Simulation summary

rhombohedral LaFeO₃ by HSE06 -> birefringence Δn (λ = 193 nm, HSE06 bands) 0.001, refractive index n at 193 nm from the HSE06 band structure 1.95